- cubic Mg2ZrSnO6 (magnesium zirconium tin oxide) [Fm-3m]: MACE-MPA-0 (machine-learned potential) cell volume 540.0 Å³, number of atoms in the cell 40